DFT results

Pd3P2S8 (space group P-3m1) / r²SCAN+D4 / energy of formation -0.39 eV per atom
C12H12Br2Cl2CuN2 (space group P-1) / r²SCAN+rVV10 / field gradient Vzz (N) -5.34 ×10²¹ V/m² / field gradient's asymmetry (N) 0.14 / quadrupole coupling size (N) 2.64 MHz / highest NQR line (N) 2.07 MHz / field gradient Vzz (Cu) -3.51 ×10²¹ V/m² / field gradient's asymmetry (Cu) 0.13
MgAg2TiS4 (magnesium silver titanium sulfide) (space group I-4) / HSE06 / computed smallest direct gap 2.827 eV / hole mass (harmonic mean over directions) 1.095 m_e
FeCoNiPt intermetallic (space group Pmmm) / r²SCAN + SOC / orbital moments (spins along c, Co) 0.078 μB / orbital moments (spins along c, Pt) 0.081 μB
MgCr4Se8 (magnesium chromium selenide) (space group F-43m) / r²SCAN / field gradient Vzz (Mg) 0.00 ×10²¹ V/m² / field gradient Vzz (Cr) 0.59 ×10²¹ V/m² / field gradient's asymmetry (Cr) 0.00 / quadrupole coupling size (Cr) 2.16 MHz / highest NQR line (Cr) 1.08 MHz
Fr2NaMoBr6 (francium sodium molybdenum bromide) (space group Fm-3m) / r²SCAN+U+rVV10 / nearest neighbours (Mo–Br) 2.62 Å / nearest neighbours (Na–Br) 2.88 Å / nearest neighbours (Fr–Br) 3.89 Å
Cu2SiS3 (space group Cmc21), Si on S's site, site 4a at 0 0.34 0.84, in the growth that favours it most / r²SCAN with HSE06 band edges (remark: further charges may be stable) / formation energy with Fermi level at valence band top (charge 0) 1.73 eV / formation energy with Fermi level at valence band top (charge -1) 2.79 eV / formation energy with Fermi level at valence band top (charge -2) 4.69 eV
TaPd5Pt6 intermetallic (space group Immm) / r²SCAN (remark: metallic, and in good metals electrons carry most of the heat) / bulk over shear modulus 3.13 / longitudinal sound speed 4.41 km/s / transverse sound speed 2.09 km/s / mean sound speed 2.35 km/s / Debye temperature 282 K / minimum lattice thermal conductivity 0.78 W/(m K)
Nb2FeMnLaCa2BaO12 (space group Cc) / r²SCAN / lead of parallel spins over the best other order -159 meV per magnetic atom
CaCu6Sn6 (space group Immm) / r²SCAN / absorption of a small sphere in water (400 to 700 nm) 11 μm²/μm³ / absorption of a small sphere in water (700 to 1350 nm) 2.9 μm²/μm³
BiInRuO6 (bismuth indium ruthenium oxide) (space group P-31c), ruthenium-99 Mössbauer spectra / r²SCAN / isomer shift against Ru metal (Ru) 0.12 mm/s / quadrupole coupling (Ru) 0.02 mm/s / field gradient Vzz (Ru) 0.28 ×10²¹ V/m² / field gradient's asymmetry (Ru) 0.00
ScTiIrO6 (scandium titanium iridium oxide) (space group P-31c) / r²SCAN / Neel temperature 236 K / mean field temperature 388 K / Curie Weiss temperature 364 K / magnon bandwidth 149 meV / fastest magnon speed 8.7 km/s / slowest magnon speed 2.2 km/s
Li4PtGeO6 (space group C2) / r²SCAN / volume 8.8 Å³ per atom
Ce3Pu2O9 (space group I-4m2) / r²SCAN / nearest neighbours (Pu–O) 2.20 Å / nearest neighbours (Ce–O) 2.29 Å
TiTa5Mn6 intermetallic (space group Cmmm) / r²SCAN / mean Bader charge (Ti) 1.31 e / mean Bader charge (Ta) 0.68 e / mean Bader charge (Mn) -0.79 e
AuRhSe2 (gold rhodium selenide) (space group P6_3/mmc), sheared by +2.25% between the [0001] and [11-20] axes / r²SCAN / energy relative to the unstrained cell 0.438 meV/atom / shear stress 0.281 GPa
HfZrMo2N4 (hafnium zirconium molybdenum nitride) (space group R3m) / PET-OMat-S (machine-learned potential) (remark: without LO-TO splitting) / top optical phonon 581 cm⁻¹
AuCs2BrF8 (space group Immm) / r²SCAN / mean Bader basin volume (Cs) 33.9 Å³ / mean Bader basin volume (Au) 16.8 Å³ / mean Bader basin volume (Br) 19.7 Å³ / mean Bader basin volume (F) 15.3 Å³
LuSF (space group R-3m) / r²SCAN / electron Frohlich coupling 2.06 / electron polaron binding 86 meV / electron polaron mass 0.88 m_e / hole Frohlich coupling 2.23 / hole polaron binding 94 meV / hole polaron mass 1.2 m_e
Au5Pd (space group P4/mmm) / MACE-MPA-0 (machine-learned potential) / lowest optical phonon at the zone centre (negative if imaginary) 38.27 cm⁻¹
Al6Ga3Sb5As4 (space group Imm2) / MPB, on r²SCAN+rVV10 with the gap of HSE06 (remark: the shortest wavelength that was tried) / shortest wavelength at which a waveguide's dispersion is anomalous 1460 nm
BaLa2FeS5 (barium lanthanum iron sulfide) (space group I4/mcm), (112) surface, half a plane of Fe2S2 termination above S, from the bulk band edges / r²SCAN / surface electron affinity 4.24 eV
Sr2Zn3AlGe4 (strontium zinc aluminum germanide) (space group P-4m2) / r²SCAN / elastic constant (C11) 94.2 GPa / elastic constant (C12) 62.1 GPa / elastic constant (C13) 33.6 GPa / elastic constant (C33) 131 GPa / elastic constant (C44) 50.2 GPa / elastic constant (C66) 31.5 GPa
Pb2MgS2Se(11-20) surface (space group P3m1), slab thickness = 10.1 Å / r²SCAN / computed smallest direct gap 1.173 eV
Sr2HfCl8 (strontium hafnium chloride) (space group C2/m) / r²SCAN+rVV10 / electron mass (along b) 2.3 m_e / electron mass (along a) 4.9 m_e / electron mass (normal to the ab plane) 36 m_e
AgNbBr6 (silver niobium bromide) (space group R-3) / r²SCAN+rVV10 shifted to the HSE06 gap / computed onset above band gap 0.06 eV / onset of direct absorption at 10 per μm 1.97 eV / direct absorption at 589 nm 18 per μm / efficiency of an ideal solar cell 0.5 μm thick by direct absorption 24.2 %
SnCe2At2 (space group R-3m) / r²SCAN+rVV10 shifted to the HSE06 gap / refractive index at long wavelengths 3.70 / electronic permittivity 13.7 / refractive index at 589 nm 2.43 / birefringence at long wavelengths 0.858 / birefringence at 589 nm 0.802
Y5Ge3O (space group P6_3/mcm) / optB86b-vdW / density of states within about 0.4 eV of the Fermi level 0.415 states/eV per atom
MnCuAsS4 (space group Imma) / r²SCAN / bulk modulus 81 GPa
Pu2HCl3 (space group C2/m) / HSE06 / computed band gap 0.23 eV
Li3SmSb2 (lithium samarium antimonide) (space group P-3m1), hydrogen interstitial defect, in the growth regime where the defect forms most readily / r²SCAN with HSE06 band edges / formation energy with Fermi level in mid gap 1.40 eV
Y0.75Sc0.25Ni4As2 (space group P4_2/mnm), random solid solution / r²SCAN / energy of formation -0.64 eV per atom